## Hg4MgSeTe4 (space group Imm2, orthorhombic), under 4 GPa
DFT (PBEsol) results
remark: without LO-TO splitting
highest optical phonon frequency at Γ: 318 cm-1

## GeHgLi2Se4 (space group I-42m, tetragonal)
r²SCAN+rVV10 results
remark: without LO-TO splitting
highest optical phonon frequency at Γ: 373 cm-1

## cobalt aluminum silicide Co3Al3Si4 (space group Im-3m, cubic)
DFT (r2SCAN) results
remark: without LO-TO splitting
highest optical phonon frequency at Γ: 417 cm-1

## gold hafnium fluoride AuHfF6 (space group I4/mmm, tetragonal)
DFT (r2SCAN) results
remark: has imaginary modes; without LO-TO splitting
highest optical phonon frequency at Γ: 656 cm-1

## bismuth titanium oxide Bi2Ti2O7 (space group C2/m, monoclinic)
DFT (r2SCAN) results
remark: without LO-TO splitting
highest optical phonon frequency at Γ: 831 cm-1

## calcium titanium oxide CaTiO3 (space group Pca21, orthorhombic)
DFT (r2SCAN) results
remark: without LO-TO splitting
highest optical phonon frequency at Γ: 832 cm-1

## OS2SbY (space group P4/nmm, tetragonal), constrained to the BiSbOS2 lattice
HSE06+D3(BJ) results
remark: without LO-TO splitting
highest optical phonon frequency at Γ: 552 cm-1

## AuLi4 (space group I4/m)
DFT (PBEsol) results
remark: without LO-TO splitting
highest optical phonon frequency at Γ: 414 cm-1

## Cs2MnCl4F2 (space group I4/mmm)
r²SCAN+U+rVV10 results
remark: has imaginary modes; without LO-TO splitting
highest optical phonon frequency at Γ: 617 cm-1

## LiSc2CSn (space group P4/mmm)
PET-OMAD-S (machine-learned potential) results
remark: without LO-TO splitting
highest optical phonon frequency at Γ: 555 cm-1

## barium copper sulfide BaCuS3 (space group P21, monoclinic)
r²SCAN+rVV10 results
remark: without LO-TO splitting
highest optical phonon frequency at Γ: 484 cm-1

## lead zinc tin antimonide PbZnSn2Sb4 (space group I-4, tetragonal), under 4.5 GPa
DFT (PBEsol) results
remark: without LO-TO splitting
highest optical phonon frequency at Γ: 208 cm-1

## BNaO2 (space group R-3c, rhombohedral)
DFT (r2SCAN) results
remark: without LO-TO splitting
highest optical phonon frequency at Γ: 1582 cm-1

## beta-brass (CuZn), ε_biax = +1.5% in the (111) plane
DFT (PBEsol) results
remark: without LO-TO splitting
highest optical phonon frequency at Γ: 218 cm-1

## HfMo3S6Te2 (space group P3m1)
r²SCAN+D3(BJ) results
remark: without LO-TO splitting
highest optical phonon frequency at Γ: 437 cm-1

## F4FeH12N3O6P2 (space group P21/m, monoclinic)
r²SCAN+U+rVV10 results
remark: has imaginary modes; without LO-TO splitting
highest optical phonon frequency at Γ: 3544 cm-1